DFT results

| Compound | Symmetry | Method | Reflectance at 450 nm [%] | Reflectance at 550 nm [%] | Reflectance at 633 nm [%] | Reflectance at 650 nm [%] |
|---|---|---|---|---|---|---|
| monoclinic YCu<sub>11</sub>Si (yttrium copper silicide) | C2/m | DFT-r2SCAN | 58 | 62 | 69 | 71 |
| hexagonal Ni<sub>3</sub>Ge (nickel germanide) | P6<sub>3</sub>/mmc | DFT-r2SCAN | 52 | 60 | 60 | 62 |
| tetragonal BaAu<sub>2</sub>Ge<sub>2</sub> (barium gold germanide) | P4/nmm | DFT-r2SCAN | 46 | 50 | 53 | 55 |
| orthorhombic SnS (tin sulfide) | Amm2 | r2SCAN+rVV10 | 46 | 46 | 45 | 44 |
| tetragonal Rh<sub>2</sub>MnSb (rhodium manganese antimonide) | I4/mmm | DFT-r2SCAN | 46 | 48 | 49 | 49 |
| rhombohedral Li<sub>2</sub>RhSi<sub>2</sub> (lithium rhodium silicide) | R-3m | DFT-r2SCAN | 40 | 47 | 42 | 41 |
| SnSb11 | P3m1 | r2SCAN+rVV10 | 77 | 77 | 73 | 72 |
| orthorhombic Y<sub>2</sub>Cu<sub>3</sub>Au intermetallic | Imm2 | DFT-r2SCAN | 45 | 62 | 70 | 70 |
| tetragonal CoRuS<sub>2</sub> (cobalt ruthenium sulfide) | P-4m2 | r2SCAN+rVV10 | 45 | 49 | 47 | 47 |
| Ag5ZnGa | P4/mmm | DFT-r2SCAN | 81 | 89 | 89 | 89 |
| cubic Nb<sub>3</sub>AuGa intermetallic | P2<sub>1</sub>3 | DFT-r2SCAN | 57 | 61 | 60 | 60 |
| monoclinic Y<sub>4</sub>SbPTe<sub>2</sub> | P2/m | r2SCAN+rVV10 | 30 | 28 | 26 | 26 |